Computed values

Q: What does r2SCAN give for Ir₃NbTa₂ (#74)?
A: The mean Ta Bader volume is 12.4 Å^3, the mean Nb Bader volume is 13.1 Å^3 and the mean Ir Bader volume is 19.2 Å^3.

Task: estimate the r2SCAN result for TcNaF₅ (#15).
Answer: ⟨μ_spin(Tc)⟩ including induced moments 3 μ_B

Task: estimate the r2SCAN result for Bi₂IrCoZr₂ (#6).
Answer: zirconium 4d occupation number per atom 3.1, occupied Zr 4d band center relative to the valence band maximum -2.03 eV, cobalt 3d occupation number per atom 8.1, occupied Co 3d band center relative to the valence band maximum -1.20 eV, iridium 5d occupation number per atom 8.1 and occupied Ir 5d band center relative to the valence band maximum -2.69 eV

Task: estimate the r2SCAN result for the cementite-type Fe₃B (100) surface.
Answer: surface energy per unit area 2.93 J/m²

Task: estimate the r2SCAN result for WAgAsO₆ (#163).
Answer: V/N 12.6 Å³ per atom

Task: estimate the r2SCAN result for Ga on Ge's site next to N on O's site in rutile GeO2 (P42/mnm) (remark: Ga_Ge–N_O(+4) may not be converged; Ga_Ge–N_O(+3) has rearranged away from the named sites).
Answer: (4+/3+) charge transition level above the VBM -0.13 eV

Q: What does r2SCAN give for In₂MgCu₂S₅ (#8)?
A: The ΔEf is -0.82 eV/atom.

Task: estimate the r²SCAN+rVV10 result for AmRbPS₄ (#11).
Answer: energy above hull (E_hull) 29 meV per atom, cohesive energy Ec 4.04 eV/atom, calculated density 4.55 g/cm^3 and formation energy per atom including spin-orbit coupling -1.262 eV/atom